DFT results

At the r2SCAN level, Mg2AuGe (space group P4/mmm) shows a unscreened plasma energy of free electrons of 9.19 eV, a least unscreened plasma energy over polarisations of 8.10 eV, a lowest plasmon of 13.44 eV, a plasmonic quality −ε1/ε2 at 633 nm of 4.0, a sunlight absorbed by an opaque piece of 13 % and a daylight through a 10 nm film of 35 %.
According to r2SCAN, HoIrIn (space group #189) has a volume of 20.9 Å³/atom.
At the r2SCAN with HSE06 band edges level, a nitrogen-on-oxygen substitution in beta-diboron trioxide (8b position, fractional coordinates 0.21, 0.13, 0.35) (remark: further charges may be stable) shows a unpaired electrons (charge 0) of 1 and a unpaired electrons (charge -1) of 0.00.
At the HSE06 level, a pair made of a magnesium-on-hafnium substitution and the hydrogen interstitial in monoclinic hafnium(IV) oxide (space group #14) shows a binding energy (positive if they attract) (Fermi level at mid-gap) of 1.08 eV, a binding energy (positive if they attract) (Fermi level at the conduction band's bottom) of -0.25 eV and a binding energy (positive if they attract) (between neutral defects) of 4.58 eV.
At the r2SCAN+SOC level, conduction electrons in CaSnSeS (space group #25) (remark: The undoped crystal's own electrons and holes change the coefficient by 10 μV/K or more up to 10¹⁸ per cm³ at 300 K, up to 10¹⁹ at 600 K and up to 10¹⁹ at 900 K, and the second set's often at heavier doping and lower temperature too. Those values, of which some even have their sign reversed, hang on the gap, and on giving electrons and holes the same relaxation time. r2SCAN usually makes a gap too narrow. HSE06 gives these bands a gap of 0.13 eV) shows a Seebeck coefficient at 900 K (doping 1e+18 per cm³) of 25 μV/K, a Seebeck coefficient at 900 K (doping 1e+19 per cm³) of -69 μV/K and a Seebeck coefficient at 900 K (doping 1e+20 per cm³) of -150 μV/K.
According to HSE06, Ta2Pb (space group #139) (remark: without LO-TO splitting) has a top optical phonon of 165 cm-1.
At the r2SCAN+rVV10 level, W3MoTe6Se2 (space group #187) shows a distance to the next valence band of 0.04 eV.
At the r2SCAN level, Mg5InSn4 (space group #123) shows a states at the Fermi level per eV per atom of its element (In 5s) of 0.13, a states at the Fermi level per eV per atom of its element (In 5p) of 0.42, a states at the Fermi level per eV per atom of its element (Sn 5s) of 0.067 and a states at the Fermi level per eV per atom of its element (Sn 5p) of 0.51.